Crystal; Symmetry; System; experimental value; Method; Remark; Total magnetic moment per atom [μB/atom]
PuK2Cl4F2; P-1, #2; -; -; r2SCAN+U; -; 0.44
Ru2CuO6; P42/mnm, #136; -; -; r²SCAN; -; 0.00
Y2SbO8As; P2/c, #13; -; -; r²SCAN; -; 0.00
NaPTeO5; P-1, #2; -; -; r²SCAN; -; 0.00
RbCeGaSe4; P21/m; -; -; r2SCAN+rVV10; -; 0.00
NpUN4; R-3m, #166; -; -; r²SCAN; -; 0.17
AlCu2La5; I4/mcm, #140; -; -; r²SCAN; -; 0.09
TiVFe4; F-43m; -; -; r²SCAN; -; 0.93
Co2V; Immm, #71; fixed VPt2 cell; -; GGA-PBEsol; doubtful; 0.66
InCu5Se4; P1, #1; -; -; r2SCAN+rVV10; -; 0.00
NbZr2H6; I4/mmm, #139; -; -; r²SCAN; -; 0.00
Na4LiAgAl2F12; R3; -; -; r²SCAN; -; 0.00
In2Ba3O5F2; I4/mmm, #139; -; -; r2SCAN+rVV10; -; 0.00
GaCdKSb2; Pnma, #62; -; -; HSE06+D3; -; 0.00
NpNa5S5; C2/m, #12; -; -; r²SCAN; -; 0.00
D03 Mn3Ga; Fm-3m; at 4 GPa; Mn3Ga (cubic D0_3, Fm-3m): saturation moment per atom 0.133 μB (film, 300 K, on V-buffered MgO, possible atomic disorder); GGA-PBEsol; -; 0.68
MnTe; P4/nmm, #129; -; -; rev-vdW-DF2; not the ground state; 0.79
Mn3N2; I4/mmm; +2% biaxial strain in the (001) plane; -; OFR2; not the ground state; 1.43
Ni2CuBiO6; Cmmm, #65; -; -; r2SCAN+U+rVV10; -; 0.00
cubic perovskite NiKF3; -; -; -; DFT-LDA; in its own antiferromagnetic order; 0.00
NbBiRbCs4O3; Cmc21, #36; -; -; r2SCAN+rVV10; -; 0.00
CoFBr; P21/m, #11; -; -; LDA+U; -; 1.00
NbSrF6; C2, #5; -; -; r²SCAN; -; 0.00
C28H26FeN4O18; P-1, #2; -; -; r2SCAN+rVV10; -; 0.05